Computed values

According to DFT-r2SCAN, Li2LaAg (Cmcm) has a conventional cell volume (Z = 4) of 381.6 Å³ and a volume per atom of 23.85 Å³.
According to MACE-MPA-0 (machine-learned potential), Pd5PtC2 (C2) has a conventional cell volume of 217.9 Å³, a number of atoms in the cell of 16 and a volume per atom of 13.62 Å³.